| formula | symmetry | case | theory | WF [eV] |
|---|---|---|---|---|
| Nb₂RhAl₃ (101̄0) | P6₃/mmc | 4.5 Å thick film | r2SCAN meta-GGA | 3.9 |
| Ti4InGaN2 | P-6m2 | (10-11) surface, ending in Ti over N | r2SCAN meta-GGA | 3.4 |
| Cu₅Al₆ (112) | Immm | - | r2SCAN meta-GGA | 4.5 |
| HfZrTa2Si2 | I4mm | (100) surface, 5.7 Å film | rev-vdW-DF2 | 4.2 |
| MnCo₅Al₆ (132) | Cmmm | - | r2SCAN meta-GGA | 4.7 |
| Hf₂As₃ (111) | P4/nmm | - | r2SCAN+rVV10 | 4.3 |
| Hf₆Rh₇Al₁₆ (111) | Fm3̄m | top layer 3 Hf, then 3 Al | r2SCAN meta-GGA | 4.0 |
| Cu₂AuGaTe₄ (101) | I4̄2m | top layer Te, then Cu, Te and Ga | r2SCAN+rVV10 | 5.4 |